MACE-MPA-0+D3(BJ) (machine-learned potential) run on monoclinic NbScSr2O6 [C2/m, #12] finished: cell volume = 266.1 Å³, number of formula units Z = 2
MS-B86bl run on tetragonal HgLiFrS2 [I-4m2, #119] finished: unit cell volume = 277.6 Å³, number of atoms in the cell = 10
GGA-PBEsol run on monoclinic LuY3O8 [Cm, #8] finished: conventional cell volume (Z = 2) = 299.3 Å³
r²SCAN run on cubic cesium lithium sulfate (CsLiSO4) [F-43m, #216] finished: conventional cell volume = 472.4 Å³, number of atoms in the cell = 28
r²SCAN run on CsCl-type ZnY finished: unit-cell volume = 45.27 Å³, number of atoms in the cell = 2, volume per atom = 22.63 Å³
r²SCAN run on WCu7 [Fm-3m] finished: unit cell volume (Z = 4) = 391.4 Å³
LAK run on D024 Pd3Zr [P63/mmc, #194] finished: unit cell volume = 272.0 Å³, number of atoms in the cell = 16
r²SCAN+D4 run on cubic AcHO [F-43m, #216] finished: cell volume V (12 atoms) = 202.6 Å³
GGA-PBE run on tetragonal ZnGeTe2 [P4/mmm, #123] finished: conventional cell volume (4 atoms) = 102.0 Å³
r²SCAN run on tetragonal CuRu2O6 [P42/mnm, #136] finished: unit cell volume (Z = 2) = 183.9 Å³
MACE-MPA-0+D3(BJ) (machine-learned potential) run on phenacite-type germanium nitride finished: cell volume = 174.5 Å³, number of formula units Z = 2
LDA run on tetragonal ordered Ba0.8Ca0.2SnO3 [P4/mmm, #123] finished: volume of the unit cell (25 atoms) = 336.4 Å³
GGA-PBEsol run on Na5LiSe6 [P-62m] finished: cell volume V = 291.7 Å³, number of atoms in the cell = 12
r²SCAN run on sc arsenic finished: cell volume V (1 atom) = 19.81 Å³, volume per atom = 19.81 Å³
r²SCAN run on cubic CoGeP [F-43m, #216] finished: cell volume V = 164.5 Å³, number of formula units Z = 4, volume per atom = 13.71 Å³
GGA-PBEsol run on monoclinic ordered NiGe0.5Si0.5 [P21/m, #11] finished: unit cell volume (8 atoms) = 99.85 Å³